We ran r2SCAN+rVV10 on LaY2Bi3 in P-3m1 and found that its mean Bader basin volume (La) is 24.6 Å³, its mean Bader basin volume (Y) is 17.7 Å³ and its mean Bader basin volume (Bi) is 45.6 Å³.

We ran r2SCAN+rVV10 with HSE06 band edges on the LiO(11-20) (P63/mmc)/ZnTe(110) (F-43m) interface and found that its valence offset (film less substrate) is -2.39 eV and its conduction offset (film less substrate) is -0.07 eV.